{"compound": "Ni3FeV4Te8", "space_group": "Pm", "system": "double counting: fixed, bands: pbesol, kelvin: 600", "method": "PBEsol+DMFT at 600 K with a fixed double counting, paramagnetic", "paramagnet's gap by DMFT [eV]": 0.0, "mass enhancement by DMFT": 2.20, "electronic heat capacity coefficient γ by DMFT, per formula unit [mJ/(mol K²)]": 87.0, "paramagnet's largest lasting local moment along one axis by DMFT [μB]": 1.50, "largest instantaneous local moment along one axis by DMFT [μB]": 2.21}
{"compound": "CaCu", "space_group": "P2_1/m", "method": "r²SCAN", "plasma frequency [eV]": 3.71, "rms Fermi velocity [×10⁵ m/s]": 5.09, "resistivity times mean free path [×10⁻¹⁶ Ω m²]": 19.4, "lowest plasma frequency [eV]": 2.97, "highest plasma frequency [eV]": 4.81, "resistivity times mean free path along best axis [×10⁻¹⁶ Ω m²]": 12.7}
{"compound": "Nb3Ni", "space_group": "Cmmm", "method": "r²SCAN", "interband ε2 (3 eV)": 18, "interband ε2 (5 eV)": 14}
{"compound": "K2SnAs2Se6", "space_group": "P-3", "method": "r²SCAN+rVV10", "hole mass (in the ab plane) [m_e]": 1.0, "hole mass (along c) [m_e]": 8.6}
{"compound": "Cr(110) on NaF(001) (rock salt structure)", "method": "r²SCAN+rVV10", "remark": "this method failed a lab check: a work of adhesion's change between two substrates", "work of separation [J/m²]": 0.41, "work of adhesion (at most twice the metal's surface energy) [J/m²]": 0.41, "contact angle [degrees]": 150}
{"compound": "Hf6InGa", "space_group": "P4/mmm", "method": "r²SCAN", "plasma frequency [eV]": 3.42, "rms Fermi velocity [×10⁵ m/s]": 3.65, "resistivity times mean free path [×10⁻¹⁶ Ω m²]": 15.9, "lowest plasma frequency [eV]": 3.31, "highest plasma frequency [eV]": 3.48, "resistivity times mean free path along best axis [×10⁻¹⁶ Ω m²]": 15.3}
{"compound": "Y5Zn2Al", "space_group": "I4/mcm", "method": "r²SCAN", "site moments (Al) [μB]": 0.04}
{"compound": "Hf3InN", "space_group": "Cmcm", "system": "point defect V_{Hf}[0] (14-fold site), supercell size: 30 atoms", "method": "r²SCAN", "mean outward shift of the defect site's first shell of neighbours [Å]": 0.115, "largest shift of a host atom [Å]": 0.156}
{"compound": "LiYCu2P2", "space_group": "P-3m1", "method": "r²SCAN", "remark": "metallic, and in good metals electrons carry most of the heat", "electronic thermal conductivity by Wiedemann Franz at 300 K [W/(m K)]": 18, "bulk over shear modulus": 1.52, "longitudinal sound speed [km/s]": 5.79, "transverse sound speed [km/s]": 3.43, "mean sound speed [km/s]": 3.80, "Debye temperature [K]": 459, "minimum lattice thermal conductivity [W/(m K)]": 1.2}
{"compound": "Ca2Zn3Ge", "space_group": "Pmc21", "method": "r²SCAN", "elastic constant (C11) [GPa]": 122, "elastic constant (C12) [GPa]": 44.4, "elastic constant (C13) [GPa]": 23.6, "elastic constant (C22) [GPa]": 96.4, "elastic constant (C23) [GPa]": 28.2, "elastic constant (C33) [GPa]": 96.2}
{"compound": "C4H7N8NaO3", "space_group": "P-1", "system": "mobile electrons", "method": "r²SCAN with spin–orbit coupling", "Seebeck coefficient at 900 K (doping 1e+18 per cm³) [μV/K]": -766, "Seebeck coefficient at 900 K (doping 1e+19 per cm³) [μV/K]": -568, "Seebeck coefficient at 900 K (doping 1e+20 per cm³) [μV/K]": -369, "Seebeck coefficient at 900 K (doping 1e+21 per cm³) [μV/K]": -171}
{"compound": "NaSnBr3", "space_group": "Cmc2_1", "system": "+1% equibiaxial strain in (010)", "method": "HLE16", "calculated smallest direct gap [eV]": 3.394}